Calculated properties

compound & symmetry & case & theory & remark & result \\
\hline
BiTe2 (001) surface & C2/m & outermost layer Te, subsurface Bi, from the bulk band edges & r²SCAN+rVV10 & - & surface electron affinity 4.2 eV \\
TaMoCo6 & P-6m2 & - & DFT (r2SCAN) & - & atomic volume 12 A^3/atom \\
CsLaSSe & R3m & - & DFT (r2SCAN) & - & length of lattice vector a 4.409 Å; c-axis lattice parameter 24.70 Å; density 4.587 g cm⁻³; mean nearest-neighbor separation 3.126 Å \\
SrCuCr2O8 & P-1 & - & r²SCAN+U & - & net magnetic moment μ 0.1 μ_B/atom \\
CuSbS2 & C2/c & - & r²SCAN+rVV10 & - & first-neighbor distance r(Cu–S) 2.14 Å; first-neighbor distance r(Sb–S) 2.46 Å \\
AgBi4F13 & I-4 & Bi vacancy, in the growth that favours it most & r²SCAN with HSE06 band edges & further charges may be stable & defect formation energy E^f for a mid-gap Fermi level -3.51 eV \\
Nd2HfS5 & Pnma & - & DFT (r2SCAN) & - & mean on-site interatomic force constant (IFC) for Nd 127 N/m; mean on-site interatomic force constant (IFC) for Hf 183 N/m; mean on-site interatomic force constant (IFC) for S 121 N/m \\
Sc5O2 & C2/m & - & DFT (r2SCAN) & - & density 3.58 g cm⁻³; energy relative to competing phases 59 meV/atom; cohesive energy Ec 5.47 eV/atom; D(EF) 0.59 per eV per atom \\
TiPd2Pt & Amm2 & - & DFT (r2SCAN) & - & imaginary part of the interband dielectric function at 3 eV 29; imaginary part of the interband dielectric function at 5 eV 6.8 \\
Be6Mn8Si6O24SeS & P23 & - & DFT (PBEsol) & not the ground state & net magnetic moment μ 0.9 μ_B/atom \\
Zr2Ta2C3 & R-3m & - & DFT (r2SCAN) & - & shear modulus G 170 GPa; E-modulus 413 GPa \\
GeSiS4 & I-4 & F on S's site & r²SCAN with HSE06 band edges & - & donor level (+1/0) above Ev 1.74 eV; donor ionization energy (+1/0) 1.84 eV; acceptor ionization energy (0/-1) 2.10 eV; acceptor level (0/-1) below Ec 1.48 eV \\